Calculated properties

formula & symmetry & system & method & result \\
\hline
LiCd2InS4 & Cm & - & r2SCAN & energy above the convex hull 21 meV/atom; cohesive energy (E$_{coh}$) 3.19 eV per atom; calculated density 4.07 g/cc \\
C$_{13}$H$_{12}$O$_{2}$ & #2 & - & r2SCAN+rVV10 & elastic constant C$_{11}$ 24.8 GPa; elastic constant C$_{12}$ 8.0 GPa; elastic constant C$_{13}$ 11.3 GPa; elastic constant C$_{22}$ 18.6 GPa; elastic constant C$_{23}$ 7.0 GPa; elastic constant C$_{33}$ 24.9 GPa \\
C$_{7}$H$_{7}$ClN$_{2}$O & #2 & - & RS-DDH & calculated smallest valence-to-conduction band gap at the same k-point 5.131 eV \\
TiY$_{2}$Na$_{3}$Te$_{6}$ & #12 & - & r2SCAN+rVV10 & atomic volume 29.8 Å3/atom \\
RuTiC & #31 & - & PBEsol+DMFT & maximum PM-phase persistent d-shell moment 0.074 μ_B; highest instantaneous on-site magnetic moment of the d electrons 1.558 μ_B; quasiparticle mass enhancement 1.129 \\
SiH & P-3m1 & at 300 K & r2SCAN+rVV10 & κ$_{L}$ 13 W/mK; isotope-pure lattice thermal conductivity (LTC) 13 W/mK; phonon thermal diffusivity 8.9 mm²/s; volumetric heat capacity at constant volume 1.48 MJ/(m³ K) \\
La2YRhO6 & P21/c & Y on La's site, in the growth that favours it most & r2SCAN with HSE06 band edges & defect formation energy at the valence band maximum (q = 0) 0.63 eV \\
Sr3Ga2Sn3 & Cmcm & - & r2SCAN & ε$_{1}$ at 633 nm 10; imaginary relative permittivity (2nk) at 633 nm 20 \\
Pt$_{4}$Y$_{2}$La & #71 & - & r2SCAN & unscreened Drude plasma energy 3.51 eV; smallest eigenvalue of the unscreened plasma frequency tensor 3.00 eV; lowest bulk plasmon energy 11.17 eV; percentage of solar radiation absorbed by an opaque slab 48 %; light transmittance τ$_{v}$ of a 10 nm layer 26 %; hyperbolic bandwidth 0.00 eV \\
C$_{11}$H$_{12}$FIN$_{4}$O$_{3}$ & #1 & P = 1 GPa & HSE12s+SOC & CBM effective mass 1.55 m_0 \\
MgGeP$_{2}$(001)/MoSe$_{2}$(0001) & - & - & r2SCAN+rVV10 & W$_{sep}$ 0.327 J m-2; minimum interfacial distance 2.97 Å; dipole-induced potential shift at the interface 0.0120 eV \\
Al$_{3}$Zn$_{3}$Zr$_{2}$ & #47 & - & r2SCAN & volume-normalized absorption cross section of a small nanosphere in water (400–700 nm) 12 μm²/μm³; volume-normalized absorption cross section of a small nanosphere in water (700–1350 nm) 7.4 μm²/μm³ \\